Ni-Ga-Sn compound Ni3GaSn [R-3m] by DFT (PBE) => unit cell volume (hexagonal axes, Z = 6) 432.0 Å³
ordered InAs0.4Sb0.6 [R3m] by DFT (PBE) => cell volume (hexagonal axes) 1012 Å³, number of atoms in the cell 30, volume per atom 33.74 Å³
Pb2Si3 [C2/m] by DFT (r2SCAN) => cell volume V 540.9 Å³, number of atoms in the cell 20, volume per atom 27.04 Å³
yttrium bismuth manganese oxide YBi3Mn4O14 [R32] by r2SCAN+U => conventional cell volume (hexagonal axes, 66 atoms) 775.5 Å³
orthorhombic silicon disulfide by PET-OMat-S+D3(BJ) (machine-learned potential) => volume of the unit cell 285.4 Å³, number of atoms in the cell 12
HfNbZrTiO8 [I-4] by SevenNet-l3i5 (machine-learned potential) => cell volume V (Z = 2) 271.3 Å³, volume per atom 11.30 Å³
Cs-Pb-Sn compound Cs4Pb4Sn5 [I4mm] by DFT (PBE) => conventional cell volume (Z = 2) 1257 Å³
C12H12Br4CuN2 [P-1] by r2SCAN+rVV10 => unit-cell volume (Z = 1) 378.2 Å³, volume per atom 12.20 Å³
Li2InGaSe2Te2 [P1] by DFT (PBEsol) => volume of the unit cell 437.3 Å³, number of formula units Z 2
Zr-Ti-V-Co compound ZrTiV3Co [R3m] by HSE03 => cell volume (hexagonal axes, Z = 3) 265.5 Å³
α-YSF [P4/nmm] by r2SCAN+rVV10 => unit cell volume 96.30 Å³, number of atoms in the cell 6
Sr2MgBi2 [Cmc21] by DFT (r2SCAN) => volume of the conventional unit cell (20 atoms) 718.7 Å³
Zn3WN4 [I-42m] by DFT-LDA => unit cell volume (Z = 2) 186.1 Å³, volume per atom 11.63 Å³
titanium ruthenium phosphide TiRu2P3 [C2/m] by r2SCAN+rVV10 => conventional cell volume 348.5 Å³, number of atoms in the cell 24
CuPdCo8Ni [Cm] by PET-OMat-S (machine-learned potential) => cell volume V 250.7 Å³, number of atoms in the cell 22
Ag-Cu-Sn compound AgCu2Sn [F-43m] by PET-OMat-S (machine-learned potential) => cell volume V (Z = 4) 261.9 Å³, volume per atom 16.37 Å³
cubic zinc selenide by DFT (PBEsol) => unit cell volume 178.5 Å³, number of atoms in the cell 8
Te2SO7 [Pmn21] by r2SCAN+rVV10 => volume of the conventional unit cell 285.0 Å³, number of formula units Z 2
rubidium palladium phosphide RbPd2P2 [Cmcm] by DFT (r2SCAN) => volume of the conventional unit cell 471.8 Å³, number of formula units Z 4
Hf-Zr-W compound HfZrW4 [F-43m] by SevenNet-0 (machine-learned potential) => unit cell volume 447.6 Å³, number of formula units Z 4, volume per atom 18.65 Å³
hafnium niobium nitride Hf3Nb5N8 [Amm2] by PET-MAD-S 1.6 (machine-learned potential) => unit-cell volume 357.9 Å³, number of atoms in the cell 32
W-Ru compound WRu [Cmmm] by DFT (r2SCAN) => cell volume 118.2 Å³, number of atoms in the cell 8, volume per atom 14.78 Å³
Co-Fe-Ru-Ni compound Co8Fe5RuNi2 [Fmm2] by SevenNet-l3i5 (machine-learned potential) => volume of the conventional unit cell 708.0 Å³, number of formula units Z 4
calcite-type cobalt carbonate by BEEF-vdW => volume of the unit cell (hexagonal axes) 293.4 Å³, number of formula units Z 6
lithium barium phosphide LiBaP [P6_3/mmc] by HSEsol => cell volume V (6 atoms) 148.7 Å³
InBO2 [P-3m1] by DFT (r2SCAN) => volume of the unit cell (Z = 6) 407.0 Å³
Ba2Au4Ge3As [P-4m2] by DFT (r2SCAN) => unit cell volume 229.1 Å³, number of formula units Z 1
Mo3O3Cl11 [P1] by r2SCAN+U+rVV10 => unit cell volume 410.5 Å³, number of atoms in the cell 17
MoSiN3H [R3m] by r2SCAN+D4 => unit cell volume (hexagonal axes, 18 atoms) 172.4 Å³
Sc2ZrAl6 [P6/mmm] by DFT (PBEsol) => unit cell volume (9 atoms) 160.5 Å³
sodium cadmium antimonide NaCdSb [Pnma] by DFT (r2SCAN) => unit-cell volume (12 atoms) 323.2 Å³
HfTa3Si4 [Pm] by DFT (PBEsol) => unit cell volume (8 atoms) 123.8 Å³